Rb2Tl2HgMn5Te8 in Pba2 | HSE | calculated band gap E_g 1.89 eV
TiP4O12 in C2/c | r²SCAN | 3d-projected electron count per Ti site in the occupied bands 1.9 | DOS-weighted average of E − E_VBM over occupied Ti 3d states -4.36 eV | 3p-projected electron count per P site in the occupied bands 1.1 | DOS-weighted average of E − E_VBM over occupied P 3p states -6.08 eV | 2p-projected electron count per O site in the occupied bands 5.0 | DOS-weighted average of E − E_VBM over occupied O 2p states -3.25 eV
Hf2TiGe2 in P4/mbm | BEEF-vdW | V/N 18.1 Å³/atom
ScNbO4 in Cmc21 | HSEsol | frequency of the lowest Γ-point optical mode (negative values denote imaginary frequencies) 44.84 1/cm
Ba₃CaMo₂O₉ in C2, No. 5 | r2SCAN+U | closest Mo–O contact distance 1.87 Å | closest Ca–O contact distance 2.24 Å | closest Ba–O contact distance 2.81 Å
Ni in I4/mmm, No. 139 | r²SCAN | abs. cross section per particle volume (small sphere in water, 400–700 nm) 14 μm²/μm³ | abs. cross section per particle volume (small sphere in water, 700–1350 nm) 3.5 μm²/μm³
AsGa, diffusion of the Sn_Ga-V_Ga complex, q = -2 | r²SCAN (remark: this method missed its lab check) | migration energy barrier for 3D percolation 2.17 eV
Cs2TiF4Cl2 in C2/m, (010) surface, 10.3 Å film | HSE | surface IP 8.13 eV
beta-ClNZr | r2SCAN+rVV10 | average phonon frequency of the Zr atoms 221 1/cm | average phonon frequency of the N atoms 556 1/cm | average phonon frequency of the Cl atoms 191 1/cm
BaGa₄Mg₄ in P4₂/nmc, No. 137 | r²SCAN | calculated band gap E_g 0.00 eV
Ti2Co3NiAl10 in Amm2, -1.6% uniaxial strain along [010] | r2SCAN+rVV10 | DOS near E_F (about ±0.4 eV) 0.401 states/eV per atom
SrAlH5 in Pbcm | r²SCAN | calculated band gap E_g 3.40 eV
Ni₁₀ScZr in Pmmm, No. 47 | r2SCAN with spin–orbit coupling | local orbital moment on Sc for spin quantisation along the a axis -0.002 μ_B | local orbital moment on Zr for spin quantisation along the a axis -0.003 μ_B | m_orb(Sc) for M ∥ c -0.003 μ_B
AlIn₄P₂Sb₃ in Cm, No. 8, (010)-oriented surface, slab thickness = 6.5 Å | HISS | surface IP 5.46 eV
GaNi₅P in P4/mmm, No. 123 | r²SCAN | L* value 82 | a* -1 | color parameter b* 5 | chroma (C*_ab) 5
GeInP in P6₃mc, No. 186 | HSE (remark: doubtful: it includes the strain energy of another functional's geometry) | E_form 0.10 eV per atom